the study of adsorption in the RPA (on RPBE's orbitals and structures) run on Al2NiSr(111) surface [Cmcm, orthorhombic] finished: RPA energy of atop CO relative to its most stable non-atop site = 0.02 eV